Computed values

compound, space group, theory, result
BaAuSb, P63/mmc, DFT-PBEsol, volume of the conventional unit cell 179.9 Å³; number of atoms in the cell 6
InAl3As3Bi, P3m1, BEEF-vdW, volume of the unit cell 221.1 Å³; number of formula units Z 1